DFT results

[r²SCAN] SrLaB2O6 [C2/c]: magnetic moment = 0.0 μB per atom